Simulation summary

Calculations on Cr2Mo2Te5 [P-1] with r²SCAN+rVV10 yield a cell volume of 1328 Å³ and a number of formula units Z of 6.

Calculations on SnIrMgLi [F-43m] with revTPSS yield a cell volume of 256.4 Å³ and a number of atoms in the cell of 16.

Calculations on Zr2CaSrO6 [P4/mmm] with PW91 yield a cell volume of 143.4 Å³, a number of formula units Z of 1 and a volume per atom of 14.34 Å³.

With r²SCAN, we obtain for TlBiF6 [R-3] (remark: doubtful: it relaxed to a cell whose proportions differ from the given one's by over 8%) a cell volume (hexagonal axes, 24 atoms) of 418.8 Å³.